Calculated properties

Calculations on Sr3LaMnCrO8 in Amm2 with r²SCAN+U yield a mean on site force constant (Sr) of 132 N/m, a mean on site force constant (La) of 185 N/m, a mean on site force constant (Mn) of 458 N/m, a mean on site force constant (Cr) of 358 N/m and a mean on site force constant (O) of 172 N/m.
With HSE06, we obtain for Ag2CdSiS2Se2 in C2 a lattice constant a of 13.13 Å, a lattice constant b of 5.684 Å, a lattice constant c of 5.691 Å, a density of 4.990 g/cm³, a mean distance to the nearest neighbour of 2.333 Å and a β of the conventional cell of 115.0 °.
With r2SCAN, we obtain for AlPd14Hf in P4/mmm a resistivity times mean free path along worst axis of 13.3 ×10⁻¹⁶ Ω m².
Calculations on Zn2Pd2MgSc2 in C2/m with r2SCAN yield a field gradient Vzz (Sc) of -2.09 ×10²¹ V/m², a field gradient's asymmetry (Sc) of 0.12, a quadrupole coupling size (Sc) of 11.1 MHz, a highest NQR line (Sc) of 2.37 MHz, a field gradient Vzz (Mg) of 2.92 ×10²¹ V/m² and a field gradient's asymmetry (Mg) of 0.23.
Calculations on palladium diantimonide in Fm-3m with optB88-vdW (remark: without LO-TO splitting) yield a top optical phonon of 114 cm-1.
Calculations on CoTeS in P3m1 with r²SCAN+rVV10 yield an energy of formation of -0.2 eV/atom.
Calculations on Fe2MnGa in F-43m with r2SCAN yield a unscreened plasma energy of free electrons of 5.64 eV, a lowest plasmon of 15.89 eV, a sunlight absorbed by an opaque piece of 41 %, a daylight through a 10 nm film of 28 % and a mean interband ε2 from 800 to 2500 nm of 24.
Calculations on PbTl2GeCl6 in C2/m with r²SCAN+rVV10 yield a mean Bader charge (Tl) of 0.78 e, a mean Bader charge (Pb) of 1.32 e, a mean Bader charge (Ge) of 1.21 e and a mean Bader charge (Cl) of -0.68 e.
With r²SCAN+rVV10, we obtain for Al0.85Si0.15O0.63N0.63 glass (remark: a learned potential made the glass) a Cahill-Pohl minimum thermal conductivity at 300 K of 1.5 W/(m K), a Cahill-Pohl minimum thermal conductivity at high temperature of 2.1 W/(m K), a longitudinal speed of sound of 8.49 km/s and a transverse speed of sound of 4.91 km/s.
Calculations on an Ag_Mg center (site 3 of 3) in ZnMg6O7 in I4/mmm (8.33% Ag substitution) with TASK yield a calculated widest gap near the Fermi level of 1.031 eV and a calculated gap between filled and empty levels of 0.000 eV.
With r2SCAN, we obtain for ZrYNaS4 in P2/m an electrons per atom (filled shells, Y 4d) of 1.8, an electrons per atom (filled shells, Zr 4d) of 2.5, an electrons per atom (filled shells, S 3p) of 4.8 and a band centre from the valence band top (filled shells, S 3p) of -1.91 eV.
Calculations on TlPd2Pt in P4/mmm with LDA yield a density of states within about 0.2 eV of the Fermi level of 0.869 states/eV per atom and a mean Fermi velocity of 3.408 10⁵ m/s.